First-principles data

Q: What does PBEsol+DMFT give for Al1 Hf1 Nb2 [P4/mmm]?
A: The γ is 11.184 mJ/(mol K²).

Q: What does r2SCAN meta-GGA give for Sc3MgN [Cm]?
A: The energy above the convex hull is 62 meV per atom, the cohesive energy E_c is 4.56 eV/atom, the DOS at the Fermi level is 0.67 per eV per atom, the unenhanced Sommerfeld coefficient γ is 7.90 mJ/(mol K²) and the volumetric mass density is 3.02 g/cm3.

Q: What does r2SCAN meta-GGA give for B1 Cu2 S3 [Cc]?
A: The C_v(50 K) is 25.2 J/(mol K), the C_v(100 K) is 59.4 J/(mol K), the C_v(200 K) is 103.8 J/(mol K), the C_v(298 K) is 123.6 J/(mol K), the C_v(600 K) is 142.2 J/(mol K) and the C_v(1000 K) is 147.0 J/(mol K).

Q: What does PBEsol+DMFT give for CoNiPt2 [P-1]?
A: The γ is 71.24 mJ/(mol K²).

Task: estimate the r2SCAN meta-GGA result for Al1 Ba1 Ga1 [Cm].
Answer: energy above the convex hull 29 meV per atom, cohesive energy E_c 3.25 eV/atom, DOS at the Fermi level 0.46 per eV per atom, unenhanced Sommerfeld coefficient γ 3.27 mJ/(mol K²) and volumetric mass density 4.62 g/cm3

Task: estimate the r²SCAN+rVV10 result for glassy Hf0.47Si0.31Zr0.13Mg0.09Ox (remark: a learned potential made the glass).
Answer: vibrational entropy S_vib at 300 K 2.15 k_B per atom and zero-point energy 79.6 meV per atom

Task: estimate the r2SCAN meta-GGA result for Al4 Eu1 [I4/mmm].
Answer: energy above the convex hull 0.0 meV per atom, cohesive energy E_c 3.63 eV/atom, DOS at the Fermi level 0.31 per eV per atom, unenhanced Sommerfeld coefficient γ 3.60 mJ/(mol K²) and volumetric mass density 4.11 g/cm3
Measurements on it find a density of 3.997 g/cm³ (X-ray density).

Q: What does r²SCAN, quasi-harmonic to first order, at constant pressure, with the electrons' part, if any give for Eu1 Li1 Sn1 [Pnma]?
A: The heat capacity at constant pressure at 300 K (r2SCAN) is 74.1 J/(mol K).

Q: What does PBEsol+DMFT at 600 K with a fixed double counting, paramagnetic give for Nb2AlC MAX phase [P63/mmc]?
A: The band gap of the paramagnetic state from DMFT is 0.0 eV, the correlation-induced mass enhancement calculated with DMFT is 1.10, the Sommerfeld coefficient γ per formula unit from DMFT is 4.4 mJ/(mol K²), the largest single-axis instantaneous local moment from dynamical mean-field theory is 1.70 μB and the maximum persistent local magnetic moment along one axis in the paramagnetic state (DMFT) is 0.10 μB.
In experiments on Nb2AlC (P63/mmc), the band gap is 0 eV (MAX phase, a metal, no gap) and the Sommerfeld coefficient is 6 mJ/(mol K²) (MAX phase, low-temperature heat capacity).

Q: What does PBEsol+DMFT give for B2 TiCo [Pm-3m]?
A: The γ is 10.732 mJ/(mol K²).

Q: What does r2SCAN meta-GGA give for Cu5 Sc1 [P6/mmm]?
A: The energy above the convex hull is 33 meV per atom, the cohesive energy E_c is 4.05 eV/atom, the DOS at the Fermi level is 0.51 per eV per atom, the unenhanced Sommerfeld coefficient γ is 7.20 mJ/(mol K²) and the volumetric mass density is 7.34 g/cm3.

Q: What does r2SCAN meta-GGA give for Co3 Cu1 Sc2 [R-3m]?
A: The energy above the convex hull is 0.0 meV per atom, the cohesive energy E_c is 4.63 eV/atom, the DOS at the Fermi level is 0.54 per eV per atom, the unenhanced Sommerfeld coefficient γ is 7.62 mJ/(mol K²) and the volumetric mass density is 6.51 g/cm3.

Q: What does r²SCAN+rVV10 give for glassy Sb–Te–Se (35 at.% Sb, 27 at.% Te and 38 at.% Se) (remark: a learned potential made the glass)?
A: The vibrational entropy S_vib at 300 K is 5.71 k_B per atom and the zero-point energy is 19.5 meV per atom.

Task: estimate the r²SCAN+rVV10 result for Ca2Ga2O2Se3 [P-3m1].
Answer: C_v(50 K) 49.5 J/(mol K), C_v(100 K) 119.7 J/(mol K), C_v(200 K) 180.0 J/(mol K), C_v(298 K) 199.8 J/(mol K), C_v(600 K) 216.9 J/(mol K) and C_v(1000 K) 221.4 J/(mol K)

Task: estimate the r2SCAN meta-GGA result for Ag1 Pd1 Sc2 [Fm-3m].
Answer: lowest ω_opt(Γ) (< 0 if imaginary) 65.76 cm^-1, average linear thermal expansion coefficient at 300 K 14.55 ppm/K, average Grüneisen parameter at 300 K 2.130, heat capacity at constant pressure (300 K) 100.64 J/(mol K) and entropy at 298.15 K 165.64 J/(mol K)

Q: What does PBEsol+DMFT give for Ni3 Si1 [P63/mmc]?
A: The γ is 5.668 mJ/(mol K²).

Q: What does r2SCAN meta-GGA give for CeCo2P2 [I4/mmm]?
A: The energy above the convex hull is 0.0 meV per atom, the cohesive energy E_c is 5.06 eV/atom, the DOS at the Fermi level is 0.20 per eV per atom, the unenhanced Sommerfeld coefficient γ is 2.35 mJ/(mol K²) and the volumetric mass density is 7.42 g/cm3.

Q: What does r²SCAN+rVV10 give for Cd1 Sb4 Sn2 Zn1 [I-4]?
A: The C_v(50 K) is 89.6 J/(mol K), the C_v(100 K) is 151.2 J/(mol K), the C_v(200 K) is 184.8 J/(mol K), the C_v(298 K) is 192.8 J/(mol K), the C_v(600 K) is 197.6 J/(mol K) and the C_v(1000 K) is 199.2 J/(mol K).

Task: estimate the r²SCAN+rVV10 result for Ba5Sb3F [I4/mcm].
Answer: C_v(50 K) 135.0 J/(mol K), C_v(100 K) 189.0 J/(mol K), C_v(200 K) 214.2 J/(mol K), C_v(298 K) 219.6 J/(mol K), C_v(600 K) 223.2 J/(mol K) and C_v(1000 K) 224.1 J/(mol K)

Task: estimate the PBEsol+DMFT result for a 2D slab of Se6 V1 Zr2 [R-3] (2-layer).
Answer: γ 61.632 mJ/(mol K²)

Q: What does r2SCAN meta-GGA give for Au1 Co2 Ta1 [P4/mmm]?
A: The energy above the convex hull is 107 meV per atom, the cohesive energy E_c is 5.20 eV/atom, the DOS at the Fermi level is 0.34 per eV per atom, the unenhanced Sommerfeld coefficient γ is 3.20 mJ/(mol K²), the volumetric mass density is 14.97 g/cm3 and the E_form (SOC) is -0.028 eV/atom.

Q: What does r2SCAN meta-GGA give for Co1 N2 O1 Sr3 [P4/mmm]?
A: The lattice vibrational entropy at 50 K is 14.7 J/(mol K), the lattice vibrational entropy at 100 K is 58.1 J/(mol K), the lattice vibrational entropy at 200 K is 136.5 J/(mol K), the lattice vibrational entropy at 298 K is 193.9 J/(mol K), the lattice vibrational entropy at 600 K is 306.6 J/(mol K) and the lattice vibrational entropy at 1000 K is 393.4 J/(mol K).

Q: What does r2SCAN meta-GGA give for As1 F1 Sr1 Zn1 [P4/nmm]?
A: The C_v(50 K) is 29.6 J/(mol K), the C_v(100 K) is 64.0 J/(mol K), the C_v(200 K) is 87.6 J/(mol K), the C_v(298 K) is 94.0 J/(mol K), the C_v(600 K) is 98.4 J/(mol K) and the C_v(1000 K) is 99.2 J/(mol K).

Q: What does r²SCAN+rVV10 give for Te9 V2 [C2/c]?
A: The lattice vibrational entropy at 50 K is 99 J/(mol K), the lattice vibrational entropy at 100 K is 219 J/(mol K), the lattice vibrational entropy at 200 K is 382 J/(mol K), the lattice vibrational entropy at 298 K is 485 J/(mol K), the lattice vibrational entropy at 600 K is 673 J/(mol K) and the lattice vibrational entropy at 1000 K is 813 J/(mol K).